First-principles data

At the r²SCAN level, the largely disordered Zn3Os/HfO2 interface, interfacial oxygen 4.5 nm⁻² (remark: a learned potential made the glass) shows a workfunction of the detached gate metal of 5.013 eV.
According to r²SCAN, the BaNb/Al2O3 interface (remark: a learned potential made the glass) has a workfunction of the detached gate metal of 2.282 eV and a rigid work of separation of 2.197 J m⁻².
At the r²SCAN level, the RuY/HfSiO4 interface (remark: a learned potential made the glass) shows a workfunction of the detached gate metal of 2.772 eV and a rigid work of separation of 2.206 J m⁻².
According to r²SCAN, the crystalline Pt3Ti/ZrO2 interface, interfacial oxygen 4.5 nm⁻² (remark: a learned potential made the glass) has a workfunction of the detached gate metal of 5.528 eV and a rigid work of separation of 3.822 J m⁻².
At the r²SCAN level, crystalline HfC on amorphous HfSiO4 with 2 O/nm² between them (remark: a learned potential made the glass) shows a workfunction of the detached gate metal of 4.836 eV and a rigid work of separation of 1.577 J m⁻².
According to r²SCAN, the Pt3W/Al2O3 interface (remark: a learned potential made the glass) has a workfunction of the detached gate metal of 5.069 eV and a rigid work of separation of 1.293 J m⁻².
According to r²SCAN, the Zr3Ir/ZrO2 interface (remark: a learned potential made the glass) has a workfunction of the detached gate metal of 3.44 eV and a rigid work of separation of 3.79 J m⁻².